Within r2SCAN, Ti5(CN2)N4 in R-3m is found to have a unit cell volume (hexagonal axes) of 347.8 Å³ and a number of formula units Z of 3.
Within r2SCAN+rVV10, orthorhombic scandium(III) telluride (Sc2Te3) in Fddd is found to have a volume of the conventional unit cell of 2378 Å³, a number of formula units Z of 16 and a volume per atom of 29.72 Å³.